First-principles data

tetragonal NaBiGeCl6 (P4_2nm, tetragonal) by r²SCAN+rVV10 → formation energy relative to the convex hull 39 meV/atom, cohesive energy of the solid 3.04 eV/atom, mass density 3.48 g/cm3, formation energy per atom including spin-orbit coupling -1.257 eV/atom
monoclinic CaHfGe2O7 (C2, monoclinic) by r2SCAN → average Bader volume per Ca atom 12.3 Å3, average Bader volume per Hf atom 10.2 Å3, average Bader volume per Ge atom 7.7 Å3, average Bader volume per O atom 15.5 Å3